At the r2SCAN+rVV10 shifted to the HSE06 gap level, C4H5BK2O7 in P212121 shows a refractive index at long wavelengths of 1.59, an electronic permittivity of 2.52, a refractive index at 589 nm of 1.61, a birefringence at long wavelengths of 0.130, a birefringence at 589 nm of 0.148 and a Abbe number of 40. At the r2SCAN+rVV10 and r2SCAN level, NH4BAsO4F in Cc, monoclinic shows a largest shear thickness coupling k2 of 1.2 %, a largest clamped film e31f of 0.15 C/m² and a largest harvesting figure of 0.46 GPa. According to r2SCAN, CaAuP in P63/mmc has an elastic constant (C11) of 176 GPa, an elastic constant (C12) of 87.5 GPa, an elastic constant (C13) of 32.3 GPa, an elastic constant (C33) of 97.9 GPa and an elastic constant (C44) of 30.4 GPa. According to r2SCAN, C15 TiCo2 in Fd-3m, cubic has a largest atomic moment of 1.54 μB, a magnetisation of 0.641 T and a size of the spin polarisation at Fermi level of 18 %. At the r2SCAN+rVV10 level, niobium oxytribromide in P-42_1m, tetragonal (600 K) shows a lattice thermal conductivity of 1.3 W/(m K), an isotopically pure lattice thermal conductivity of 1.3 W/(m K), a lattice thermal conductivity in 100 nm grains of 1.2 W/(m K), a lattice thermal diffusivity of 0.82 mm²/s, an isochoric heat capacity of 1.54 MJ/(m³ K) and a heat capacity weighted anharmonic linewidth percent of frequency of 6.3. At the r2SCAN level, SrLaCuS3 in Cmcm, orthorhombic shows a lattice constant a of 4.054 Å, a lattice constant b of 12.97 Å, a lattice constant c of 10.86 Å, a density of 4.495 g/cm³, a mean distance to the nearest neighbour of 2.551 Å and a shortest distance from La to its first shell of neighbours of 2.867 Å. At the r2SCAN+rVV10 with HSE06 band edges level, the CaSe (100)/Se (10-10) heterojunction shows a valence offset (film less substrate) of 0.196 eV and a conduction offset (film less substrate) of 1.47 eV. According to r2SCAN, Sr2Ag4Ga3Al in P-4m2, tetragonal has a reflectance (450 nm) of 65 %, a reflectance (550 nm) of 73 %, a reflectance (633 nm) of 75 % and a reflectance (650 nm) of 75 %. At the r2SCAN level, AuInGa2 in R3m, rhombohedral shows an interband ε2 (0.5 eV) of 69, an interband ε2 (0.75 eV) of 54, an interband ε2 (1 eV) of 62, an interband ε2 (1.25 eV) of 49, an interband ε2 (1.5 eV) of 37 and an interband ε2 (2 eV) of 18. At the r2SCAN+U shifted to the HSE06 gap level, Na2MgCoF7 in Imma, orthorhombic shows an onset of direct absorption at 1 per μm of 4.35 eV, a theoretical onset above band gap of 0.02 eV, an onset of direct absorption at 10 per μm of 5.18 eV, a direct absorption at 589 nm of 0.00 per μm and an efficiency of an ideal solar cell 0.5 μm thick by direct absorption of 0.0 %. According to r2SCAN, ordered Ba0.75Ca0.25 in P4/mmm, tetragonal has a density of 3.13 g/cm³. At the r2SCAN+rVV10 level, Ca5SnSe6 in C2/m shows an elastic constant (C11) of 97.1 GPa, an elastic constant (C12) of 27.9 GPa, an elastic constant (C13) of 37.0 GPa, an elastic constant (C22) of 97.3 GPa, an elastic constant (C23) of 36.9 GPa and an elastic constant (C33) of 87.7 GPa.